Calculated properties

[r2SCAN] Mg₂IrSn₂ (C2/m): cell volume V = 431.6 Å³, number of formula units Z = 4, volume per atom = 21.58 Å³